{"compound": "CaGa2O6Si", "space_group": "No. 5", "method": "PBEsol's harmonic phonons", "band-gap ZPR (fixed lattice) [meV]": -562, "phonon-induced band gap shift at 300 K excluding thermal expansion [meV]": -732}
{"compound": "B2 caesium iodide", "method": "PBEsol's harmonic phonons", "band-gap ZPR (fixed lattice) [meV]": -117, "phonon-induced band gap shift at 300 K excluding thermal expansion [meV]": -408}